According to HSE06, α-NaFeO2-type SrHfN2 (R-3m) has a magnetic moment per formula unit of 0.00 μB.

At the r²SCAN+U level, CoVO4 (C2) shows a magnetic moment per formula unit of 0.00 μB.

According to PBEsol, ScMoMnCo (P4mm) (remark: another spin order may be lower) has a magnetic moment per formula unit of 1.10 μB.

At the optB88-vdW level, TiBiRu2O6 (R3) (remark: another spin order may be lower) shows a magnetic moment per formula unit of 0.99 μB.

At the r2SCAN level, Mn6Fe2Co (P2_1/m) shows a magnetic moment per formula unit of 0.00 μB.

At the vdW-DF-cx level, MgMn2PbO6 (R3) (remark: another spin order may be lower) shows a magnetic moment per formula unit of 5.99 μB.

At the r2SCAN level, La5Ir2Cu (I4/mcm) shows a magnetic moment per formula unit of 1.03 μB.

According to r2SCAN, MoO (P-3m1) has a magnetic moment per formula unit of 0.00 μB.

According to r²SCAN+U, Pb2CrWO6 (I4mm) has a magnetic moment per formula unit of 0.00 μB.

According to BEEF-vdW, MnP-type CrAs (remark: in its own antiferromagnetic order) has a magnetic moment per formula unit of 0.00 μB.

According to r2SCAN, KHF2 (C2) has a magnetic moment per formula unit of 0.00 μB.

According to v2-sregTM, EuCo2Si2 (I4/mmm) has a magnetic moment per formula unit of 6.75 μB.

At the r2SCAN level, Na2WO4 (P-1) shows a magnetic moment per formula unit of 0.00 μB.

According to PBE, NiPtPdAu (Cm) (remark: another spin order may be lower) has a magnetic moment per formula unit of 1.20 μB.

At the r2SCAN level, LiZr2N3 (P-3m1) shows a magnetic moment per formula unit of 0.00 μB.

At the HSEsol level, Ba24Sb7(BO3)8Cl (Cm) shows a magnetic moment per formula unit of 0.00 μB.